DFT results

Formula	Symmetry	Theory	Result
Ti₅Ge₃	P6₃/mcm	r2SCAN meta-GGA	ωp,mid/ωp,max (principal values) 0.71; flat-surface solar absorptance 46 %; visible light transmittance of a film 10 nm thick 25 %; −ε1/ε2 at 555 nm 0.14; reflectance at 555 nm 54 %; variation of reflectance R with polarisation at 555 nm 13 points
Th₂GeBr₂	R3̄m	r2SCAN meta-GGA	ωp,mid/ωp,max (principal values) 1; flat-surface solar absorptance 63 %; visible light transmittance of a film 10 nm thick 63 %; −ε1/ε2 at 633 nm 0.00; reflectance at 633 nm 23 %; variation of reflectance R with polarisation at 633 nm 22 points